[r2SCAN] NiPb [P4/nmm]: bulk modulus = 57 GPa
[r2SCAN+rVV10] Ba₈Bi₄F₂O [I4/mmm]: bulk modulus = 38 GPa
[r2SCAN] Al₂GaRh₃ [P4/mmm]: bulk modulus = 216 GPa
[r2SCAN+rVV10] Cs₂Hg₃S₄ [Ibam]: bulk modulus = 28 GPa